Computed values

IrCuAl2 [P4/mmm] | r²SCAN | density of states within about 0.2 eV of the Fermi level 0.252 states/eV per atom | mean Fermi velocity 7.409 10⁵ m/s | Drude plasma energy (mean over directions) 5.683 eV | Drude plasma energy (in the basal plane) 5.144 eV | Drude plasma energy (along c) 6.630 eV | resistivity times mean free path, ρλ (mean over directions) 12.98 10⁻¹⁶ Ω m²
ordered K₀.₅Li₁.₅Se [C2/m] | r²SCAN+rVV10 | density 2.76 g/cm³ | energy above competing phases 65 meV/atom | cohesive energy 3.22 eV/atom